Crystal; Symmetry; Method; Polar phonon's effective energy [meV]
O7 Sn2 Zn3; Cmc2_1, orthorhombic; phonons at Γ and the response to a field (r2SCAN); 44